Computed values

CsAlSe$_{2}$ (#15) | HSE06 | calculated bandgap: 3.88 eV
AgRhS$_{2}$ (#164), on the lattice of NaRhS2 | PBEsol | softest optical mode frequency at q = 0 (negative if unstable): -33.60 cm⁻¹